DFT results

Compound; Space group; Theory; Result
CsCePdS3; P21/m; r²SCAN+rVV10; "E_hull 89 meV per atom; cohesion energy 4.64 eV per atom; electronic density of states at the Fermi level N(EF) 0.23 per eV per atom; band value of the electronic specific heat coefficient 3.24 mJ/(mol K²); crystal density 4.66 g/cm^3"
Ca2(AsO4)Cl; Pbcm; DFT (r2SCAN); "entropy of lattice vibrations at 50 K 11.2 J/(mol K); entropy of lattice vibrations at 100 K 48.0 J/(mol K); entropy of lattice vibrations at 200 K 122.4 J/(mol K); entropy of lattice vibrations at 298 K 180.8 J/(mol K); entropy of lattice vibrations at 600 K 301.6 J/(mol K); entropy of lattice vibrations at 1000 K 398.4 J/(mol K)"